Within DFT (r2SCAN), CrNp8S17 (C2/m) is found to have a calculated whole band gap of the insulating spin of 1.65 eV.
Within r2SCAN+U, orthorhombic V₂Sr₂OF₁₀ (Cmce) is found to have a calculated whole band gap of the insulating spin of 5.17 eV.
Within r2SCAN+U, trigonal Mn₂LiK₃Cl₉ (P-3m1) is found to have a calculated whole band gap of the insulating spin of 4.25 eV.